First-principles data

monoclinic NaSc(SO4)2 [No. 12] by r2SCAN shifted to the HSE06 gap → refractive index at 589 nm (along b) 1.62, refractive index at 589 nm (at 39° from a) 1.62, refractive index at 589 nm (at 39° from c) 1.63 [measured: NaSc(SO4)2 (β): refractive index = 1.565 (single crystal, at 589 nm, least principal value)]
K(O2)4 [P1] by r2SCAN shifted to the HSE06 gap → refractive index at 589 nm (at 20° from a) 0.01, refractive index at 589 nm (at 48° from c) 1.07, refractive index at 589 nm (at 42° from b) 1.63
monoclinic LiSrGaP2 [No. 12] by r2SCAN shifted to the HSE06 gap → refractive index at 589 nm (at 11° from a) 3.13, refractive index at 589 nm (along b) 3.21, refractive index at 589 nm (at 23° from c) 3.48
Na2In2B2P4O16(OH)2 [P21/c] by r2SCAN shifted to the HSE06 gap → refractive index at 589 nm (along b) 1.60, refractive index at 589 nm (at 20° from a) 1.61, refractive index at 589 nm (at 51° from c) 1.62
triclinic CuICl [No. 2] by r2SCAN+rVV10 shifted to the HSE06 gap → refractive index at 589 nm (at 39° from a) 2.24, refractive index at 589 nm (at 8° from c) 4.36, refractive index at 589 nm (at 44° from b) 7.08
triclinic RbTlFe2Br8 [No. 2] by r2SCAN+U+rVV10 shifted to the HSE06 gap → refractive index at 589 nm (at 34° from b) 1.96, refractive index at 589 nm (at 56° from b) 2.01, refractive index at 589 nm (at 36° from c) 2.04
BaSrMgSb2 [Cmc21] by r2SCAN+rVV10 shifted to the HSE06 gap → refractive index at 589 nm (along a) 4.05, refractive index at 589 nm (along b) 3.88, refractive index at 589 nm (along c) 3.64
monoclinic LaAlS3 [No. 14] by r2SCAN shifted to the HSE06 gap → refractive index at 589 nm (along b) 2.50, refractive index at 589 nm (at 52° from c) 2.54, refractive index at 589 nm (at 26° from a) 2.58
orthorhombic K3Fe2O4 [No. 43] by r2SCAN+U shifted to the HSE06 gap → refractive index at 589 nm (along a) 1.93, refractive index at 589 nm (along b) 1.92, refractive index at 589 nm (along c) 1.91
monoclinic C5H7N3O2S [No. 14] by r2SCAN+rVV10 shifted to the HSE06 gap → refractive index at 589 nm (at 29° from a) 1.76, refractive index at 589 nm (along b) 1.76, refractive index at 589 nm (at 39° from c) 1.81
tetragonal AgGaSiSe4 [No. 82] by r2SCAN+rVV10 shifted to the HSE06 gap → refractive index at 589 nm (across c) 2.83, refractive index at 589 nm (along c) 2.80
NaSrCeF6 [P3] by r2SCAN+U shifted to the HSE06 gap → refractive index at 589 nm (across c) 1.49, refractive index at 589 nm (along c) 1.50
triclinic Ti5V(PO4)6 [No. 1] by r2SCAN+U shifted to the HSE06 gap → refractive index at 589 nm (at 34° from c) 1.10, refractive index at 589 nm (at 56° from a) 1.83, refractive index at 589 nm (at 56° from c) 1.85
NaGaH4 [Cmcm] by r2SCAN shifted to the HSE06 gap → refractive index at 589 nm (along a) 1.70, refractive index at 589 nm (along b) 1.72, refractive index at 589 nm (along c) 1.68
tetragonal BaSr2CoO5 [No. 140] by r2SCAN+U shifted to the HSE06 gap → refractive index at 589 nm (across c) 2.43, refractive index at 589 nm (along c) 2.77
monoclinic HfTiIr2Sb2 [No. 6] by r2SCAN shifted to the HSE06 gap → refractive index at 589 nm (perpendicular to the ab plane) 4.32, refractive index at 589 nm (along b) 4.35, refractive index at 589 nm (along a) 4.35
monoclinic C11H12N6O3 [No. 9] by r2SCAN+rVV10 shifted to the HSE06 gap → refractive index at 589 nm (at 31° from a) 1.55, refractive index at 589 nm (along b) 1.89, refractive index at 589 nm (at 50° from c) 2.12
LaCuSnS3 [Cmcm] by r2SCAN shifted to the HSE06 gap → refractive index at 589 nm (along a) 3.56, refractive index at 589 nm (along b) 3.35, refractive index at 589 nm (along c) 3.15
rhombohedral Tl2SrMgCl6 [No. 148] by r2SCAN shifted to the HSE06 gap + spin-orbit coupling → refractive index at 589 nm (across c) 1.90, refractive index at 589 nm (along c) 1.88
orthorhombic Rb2Rh3S4 [No. 69] by r2SCAN shifted to the HSE06 gap → refractive index at 589 nm (along a) 3.22, refractive index at 589 nm (along b) 3.23, refractive index at 589 nm (along c) 2.56
tetragonal NaBaAgGeS4 [No. 82] by r2SCAN shifted to the HSE06 gap → refractive index at 589 nm (across c) 2.36, refractive index at 589 nm (along c) 2.27
rhombohedral RbBi(SeO4)2 [No. 148] by r2SCAN shifted to the HSE06 gap → refractive index at 589 nm (across c) 1.84, refractive index at 589 nm (along c) 1.86
orthorhombic Cs2BO2(OH) [No. 62] by r2SCAN shifted to the HSE06 gap → refractive index at 589 nm (along a) 1.64, refractive index at 589 nm (along b) 1.61, refractive index at 589 nm (along c) 1.65
monoclinic HoP5O14 [No. 15] by r2SCAN shifted to the HSE06 gap → refractive index at 589 nm (perpendicular to the bc plane) 1.59, refractive index at 589 nm (along b) 1.61, refractive index at 589 nm (along c) 1.62